First-principles data

When BaVS3 in Pnma is calculated with r²SCAN shifted to the HSE06 gap, the long-wavelength refractive index is 2.63, the electronic dielectric constant is 6.91, the real refractive index (589 nm) is 3.37, the long-wavelength refractive-index anisotropy is 0.266, the 589 nm birefringence is 0.794 and the direct optical absorption onset E_onset at 1 μm⁻¹ is 2.04 eV.

We ran DFT (r2SCAN) on a H interstitial defect neighboring Zn replacing Ga (H(i)–Zn(Ga)) in zincblende GaAs in F-43m and found that its complex binding energy (Zn(Ga)′ + H(i)• → (Zn(Ga)-H(i))×, isolated defects minus complex) is 0.72 eV.

When CaIn2As2 in R-3m is calculated with r²SCAN+rVV10 shifted to the HSE06 gap, the calculated absorption onset relative to the band gap is 0.26 eV, the direct optical absorption onset E_onset at 10 μm⁻¹ is 2.19 eV, the direct contribution to the absorption coefficient at 589 nm is 8.0 per μm and the theoretical maximum power conversion efficiency of a 0.5 μm thick solar cell from direct absorption is 11.1 %.

When Zr2Rh3Ir3 in Pmmm is calculated with DFT (r2SCAN), the bandwidth of hyperbolic dispersion is 0.00 eV and the average interband dielectric loss factor ε″ over the 800–2500 nm band is 41.

When Na2PtBr4 in I4/mmm is calculated with r²SCAN+rVV10, the Br NQCC (absolute value) is 280 MHz and the highest-frequency Br NQR line is 140 MHz.

When Tb2S3 in Pnma (at 300 K) is calculated with DFT (r2SCAN), the lattice thermal conductivity κ_L in the a direction is 2.1 W/mK, the κ_L,b is 4.0 W/mK and the c-axis lattice thermal conductivity is 1.7 W/mK.

When Mg8B5N10I in Imma is calculated with DFT (r2SCAN), the C44 is 33.6 GPa, the C55 is 14.1 GPa and the C66 is 14.8 GPa.

As measured, Zn3N2 (cubic D5_3 type, Ia-3) has a formation enthalpy of -22.2 kJ/mol (298 K). We ran RPA@r²SCAN on Zn3N2 in P-3m1 and found that its ΔE_f is 0.13 eV per atom.